Simulation summary

At the rev-vdW-DF2 level, a (001) slab of PtSn4 (Ccce) (6.4 Å thick film) (remark: doubtful: it includes the strain energy of another functional's geometry) shows a surface energy γ of 0.80 J m-2.
At the r²SCAN+rVV10 level, the (100) surface of Ba2SbH (P4/nmm) shows a surface energy γ of 0.60 J m-2.
At the r2SCAN meta-GGA level, a (100) slab of La3ThCN3 (Pm-3m) shows a surface energy γ of 0.60 J m-2.
At the r2SCAN meta-GGA level, a (210) slab of B2 YMg shows a surface energy γ of 1.12 J m-2.
According to r2SCAN meta-GGA, a (011) slab of Y2AlSi2 (Immm) has a surface energy γ of 1.23 J m-2.
At the r2SCAN meta-GGA level, a (110) slab of ZrNbRu2 (Fm-3m) shows a surface energy γ of 1.92 J m-2.
At the DFT (PBE) level, a (111) slab of Th3Sb (Pm-3m) shows a surface energy γ of 0.93 J m-2.
At the CHGNet 0.3.0+D3(BJ) (machine-learned potential) level, a (100) slab of Sc2InN3 (C2/m) (14.4 Å thick film) shows a surface energy γ of 1.48 J m-2.